Computed values

According to r2SCAN meta-GGA, Si→Ga substitution at the TiSi(010)/Si(110) junction interface (1.59×10¹⁴ per cm²) (remark: an idealized interface; this method failed its lab check) has a change in n-type Schottky barrier height (doped − undoped) of 0.11 eV. According to HSE06 hybrid DFT, Si→Bi substitution at the Ti5Si3(0001)/Si(111) junction interface (1.95×10¹⁴ per cm²) (remark: a nearly equal site gives another shift; this method puts another site lower; an idealized interface; the same calculation in r2SCAN failed its lab check) has a change in n-type Schottky barrier height (doped − undoped) of -0.27 eV. According to r2SCAN meta-GGA, interstitial Cl at the NiSi(001)/Si(001) interface (0.56×10¹⁴ per cm²) (remark: another sort of site lies lower; an idealized interface; this method failed its lab check) has a change in n-type Schottky barrier height (doped − undoped) of -0.06 eV.